Formula & Space group & Theory & Electron mass (along b) [m_e] & Electron mass (at 3° from a) [m_e] & Electron mass (at 3° from the normal to the ab plane) [m_e] \\
\hline
Na2Cu2NpS4 & C2/m & DFT-r2SCAN & 2.3 & 2.3 & 7.4 \\